Calculated properties

BaZr0.5Ti0.5O3/KNbO3 on SrSnO3(001) by a dielectric-dependent hybrid+SOC (remark: this method failed a lab check: barrier for electrons) -> conduction band lineup (KNbO3 measured from BaZr0.5Ti0.5O3) -1.061 eV
Sr3Rh7Cu2 (R-3m) by r²SCAN -> Cu-site Vzz -3.42 ×10²¹ V/m², EFG asymmetry parameter η at the Cu site 0.00, magnitude of CQ(Cu) 18.2 MHz, frequency of the uppermost Cu NQR line 9.10 MHz
Rb3Sc2US6 (C2/m) by r2SCAN+rVV10 -> volume per atom 26 A^3/atom
Ti5Al2C3(0001) (R-3m) on GaN(10-10) (P63mc) by r2SCAN+rVV10 with HSE06 band edges (remark: this method failed a lab check: a barrier's change between two metals on one substrate) -> n-type Schottky barrier height 0.774 eV, p-type Schottky barrier height 2.43 eV